{"compound": "EuCuAs", "space_group": "P63/mmc", "system": "(0001) surface, ending in half a plane of Eu over CuAs", "method": "r²SCAN", "work function [eV]": 2.4}